Calculated properties

r²SCAN with spin-orbit coupling in second variation run on MnPo2 (R-3m, no. 166) finished: orbital magnetic moment of the most magnetic atom (r2SCAN) = 0.135 μB